Calculated properties

PaCuP2 (space group I4/mmm, No. 139) by DFT-r2SCAN → ε2^inter(0.5 eV) 55, ε2^inter(0.75 eV) 27, ε2^inter(1 eV) 22, ε2^inter(1.25 eV) 16, ε2^inter(1.5 eV) 18, ε2^inter(2 eV) 22
MnIn2GeO6 (space group R3, No. 146) by r2SCAN+U shifted to the HSE06 gap → theoretical E_onset − Eg 1.20 eV, direct absorption onset at α = 10 μm⁻¹ 4.50 eV, linear absorption coefficient (direct transitions, 589 nm) 0.076 per μm, photovoltaic efficiency limit of a 0.5 μm film from direct optical transitions 7.0 %
Mg(0001) on LiTaO3(10−10) (lithium niobate structure) by r2SCAN+rVV10 → metal–substrate distance 1.50 angstrom
Zn2SeS (space group P-4m2) by DFT-r2SCAN → bulk modulus 71 GPa